{"formula": "Chevrel phase Mo6LiSe8", "sg": "R-3", "xc": "DFT-r2SCAN", "unit cell volume (hexagonal axes, Z = 3) [Å³]": 941.0}
{"formula": "SrWF6", "sg": "P312", "xc": "PBEsol+U", "unit cell volume [Å³]": 137.0, "number of formula units Z": 1, "volume per atom [Å³]": 17.12}
{"formula": "CrInMnS4", "sg": "Imma", "xc": "DFT-r2SCAN", "unit cell volume (Z = 4) [Å³]": 567.0}
{"formula": "BaLaTe2", "sg": "C2/m", "xc": "vdW-DF3-opt2", "unit cell volume (8 atoms) [Å³]": 298.5}
{"formula": "TaAlPb2O6", "sg": "P4/mmm", "xc": "DFT-PBEsol", "unit cell volume (Z = 1) [Å³]": 121.7}
{"formula": "cubic calcium zirconium trioxide", "sg": "Pm-3m", "xc": "DFT (LDA)", "unit cell volume [Å³]": 67.15, "number of atoms in the cell": 5, "volume per atom [Å³]": 13.43}
{"formula": "Ga4PdIr2Ba", "sg": "R-3m", "xc": "DFT-PBEsol", "unit cell volume (hexagonal axes) [Å³]": 445.5, "number of atoms in the cell": 24}
{"formula": "Cd4Sc3", "sg": "R-3", "xc": "DFT-r2SCAN", "unit cell volume (hexagonal axes, Z = 6) [Å³]": 909.3}
{"formula": "YRb3Br6", "sg": "R-3", "xc": "HSE03", "unit cell volume (hexagonal axes) [Å³]": 1269, "number of formula units Z": 3}
{"formula": "C7H8N4Te", "sg": "P21", "xc": "PET-OMAD-S+D3(BJ) (machine-learned potential)", "unit cell volume (40 atoms) [Å³]": 414.0}
{"formula": "ZrHfC2", "sg": "R-3m", "xc": "PET-OMAD-S (machine-learned potential)", "unit cell volume (hexagonal axes) [Å³]": 149.9, "number of formula units Z": 3}
{"formula": "Sc5Ru3", "sg": "P4/mmm", "xc": "DFT-r2SCAN", "unit cell volume (8 atoms) [Å³]": 151.3, "volume per atom [Å³]": 18.91}
{"formula": "RhCsSe2", "sg": "R-3m", "xc": "MACE-MPA-0 (machine-learned potential)", "unit cell volume (hexagonal axes, 12 atoms) [Å³]": 313.3}
{"formula": "SnO2", "sg": "P3221", "xc": "MACE-MPA-0 (machine-learned potential)", "unit cell volume [Å³]": 174.2, "number of formula units Z": 3}
{"formula": "ZrPtNiCu", "sg": "Pmmm", "xc": "DFT-r2SCAN", "unit cell volume [Å³]": 58.42, "number of atoms in the cell": 4}
{"formula": "Ta5Ti3Si8", "sg": "Cm", "xc": "PET-OMAD-S (machine-learned potential)", "unit cell volume [Å³]": 473.8, "number of atoms in the cell": 32, "volume per atom [Å³]": 14.81}
{"formula": "V3MgO8", "sg": "P21/c", "xc": "r2SCAN+U", "unit cell volume (Z = 4) [Å³]": 595.7, "volume per atom [Å³]": 12.41}
{"formula": "WV3", "sg": "Immm", "xc": "DFT-r2SCAN", "unit cell volume [Å³]": 111.7, "number of atoms in the cell": 8}
{"formula": "TiTaFe4", "sg": "F-43m", "xc": "DFT-r2SCAN", "unit cell volume [Å³]": 318.5, "number of formula units Z": 4}
{"formula": "Ga2MnPO8", "sg": "Cmmm", "xc": "DFT-PBEsol", "unit cell volume (24 atoms) [Å³]": 219.1}
{"formula": "NiCo3RhNb", "sg": "R3m", "xc": "PET-OMat-S (machine-learned potential)", "unit cell volume (hexagonal axes, 18 atoms) [Å³]": 223.7}
{"formula": "AgAl2Sc3Se8", "sg": "R3m", "xc": "DFT-PBEsol", "unit cell volume (hexagonal axes, Z = 3) [Å³]": 977.2}
{"formula": "SnZnCs2Te4", "sg": "I-42m", "xc": "DFT-r2SCAN", "unit cell volume (16 atoms) [Å³]": 626.8, "volume per atom [Å³]": 39.18}
{"formula": "HfSi3C2Ge2", "sg": "P3m1", "xc": "DFT-PBE", "unit cell volume [Å³]": 122.5, "number of atoms in the cell": 8}